According to DFT (r2SCAN), Fe3 Se1 (P4/nmm, #129) has a volume of the unit cell (8 atoms) of 126.9 Å³.
At the DFT (r2SCAN) level, Ag1 La2 Pt1 Zn4 (Amm2, #38) shows a volume of the unit cell of 322.9 Å³ and a number of atoms in the cell of 16.
At the DFT (r2SCAN) level, Pb6HgSe3Te4 (R3m) shows a unit cell volume (hexagonal axes) of 1741 Å³, a number of atoms in the cell of 42 and a volume per atom of 41.45 Å³.
According to DFT (r2SCAN), HgBeS2 (Cm) has a cell volume V of 309.1 Å³, a number of formula units Z of 4 and a volume per atom of 19.32 Å³.
According to DFT (r2SCAN), H1 Re3 (P6$_{3}$22, #182) has a unit cell volume (Z = 2) of 91.60 Å³ and a volume per atom of 11.45 Å³.
According to DFT-PBE, C1 Hf1 N1 Ti1 (P4/mmm, #123) has a unit-cell volume (Z = 1) of 44.90 Å³.
At the r2SCAN+D4 level, Ge1 Te4 Y1 (Cmcm, #63) shows a unit cell volume (24 atoms) of 769.4 Å³ and a volume per atom of 32.06 Å³.
According to AM05, Ba1 Cu1 Ga1 Pd1 (R3m, #160) has a unit cell volume (hexagonal axes, 12 atoms) of 273.1 Å³.
At the DFT-PBEsol level, Se2 Sn1 Sr1 (Pmc2$_{1}$, #26) shows a unit cell volume (Z = 2) of 229.9 Å³.
At the PET-OMat-S (machine-learned potential) level, Cs2 Na2 Ni1 Pd1 Se4 (Pmm2, #25) shows a volume of the conventional unit cell (Z = 1) of 294.6 Å³ and a volume per atom of 29.46 Å³.
At the BEEF-vdW level, Fe1 Mo1 Se4 (P2/c, #13) shows a unit cell volume (12 atoms) of 228.9 Å³.
According to DFT (r2SCAN), Sc6ZnSiO2 (Fm-3m) has a conventional cell volume of 642.8 Å³ and a number of atoms in the cell of 40.
At the DFT (LDA) level, magnesium orthogermanate (Mg$_{2}$GeO$_{4}$) (Pbam, #55) shows a volume of the unit cell (14 atoms) of 131.3 Å³.
At the r2SCAN+rVV10 level, Ce3 Cs3 Te8 Th1 (R$\bar{3}$m, #166) shows a volume of the conventional unit cell (hexagonal axes, 45 atoms) of 1997 Å³.
According to DFT (r2SCAN), FeIrB (Fdd2) has a unit cell volume (48 atoms) of 560.1 Å³.
According to GFN1-xTB (tight binding), Co1 Ni2 Ru1 Si8 (Cmmm, #65) has a volume of the unit cell (Z = 2) of 355.4 Å³.
According to MACE-MPA-0+D3(BJ) (machine-learned potential), Ge1 I4 La4 Pb1 (C2/m, #12) has a unit cell volume (Z = 2) of 749.6 Å³.
At the rSCAN level, rhombohedral rubidium germanium iodide shows a conventional cell volume (hexagonal axes, 15 atoms) of 615.1 Å³.
According to DFT-PBEsol, Co1 Si2 Ta5 (P$\bar{4}$m2, #115) has a volume of the conventional unit cell of 123.1 Å³ and a number of atoms in the cell of 8.
According to DFT-PBEsol, Be1 Cd2 Mg1 S2 Se2 (Pm, #6) has a unit cell volume (8 atoms) of 182.4 Å³.
According to r2SCAN+rVV10, KTbCdTe3 (Cmcm) has a volume of the unit cell of 811.2 Å³ and a number of atoms in the cell of 24.
At the hybrid DFT (HSE06) level, Cs3 Cu1 Si1 Te4 (P2$_{1}$2$_{1}$2$_{1}$, #19) shows a volume of the conventional unit cell of 1494 Å³, a number of atoms in the cell of 36 and a volume per atom of 41.49 Å³.
At the SevenNet-0 (machine-learned potential) level, ScInN2 (R-3m) shows a unit cell volume (hexagonal axes, 24 atoms) of 294.0 Å³.
According to DFT-PBE, In2 Li1 Pd1 (Fm$\bar{3}$m, #225) has a volume of the conventional unit cell (16 atoms) of 292.6 Å³.
According to PET-OMat-S (machine-learned potential), Au2 Hg1 Te2 (Pmmn, #59) has a conventional cell volume of 263.9 Å³ and a number of formula units Z of 2.
At the DFT (r2SCAN) level, Pb4 S1 Se1 Te2 (Cmmm, #65) shows a unit-cell volume (16 atoms) of 507.3 Å³.
At the DFT-PBEsol level, Ge1 Sb1 Sc1 Se4 (I$\bar{4}$m2, #119) shows a unit cell volume (Z = 2) of 339.5 Å³.
According to DFT (r2SCAN), AlB2-type tantalum diboride has a conventional cell volume of 27.34 Å³ and a number of formula units Z of 1.
At the hybrid DFT (HSE06) level, Hf2 Si2 Ti1 (C2/m, #12) shows a volume of the unit cell (Z = 4) of 347.7 Å³ and a volume per atom of 17.38 Å³.
According to DFT (r2SCAN), La3 Se4 (I$\bar{4}$3d, #220) has a unit cell volume (Z = 4) of 754.0 Å³.
At the DFT (r2SCAN) level, β-Ga2Se3 (Cc) shows a volume of the unit cell of 505.0 Å³ and a number of atoms in the cell of 20.
According to DFT-PBEsol, wurtzite-derived Mg2SbN3 (Cmc21) has a unit cell volume (24 atoms) of 325.5 Å³.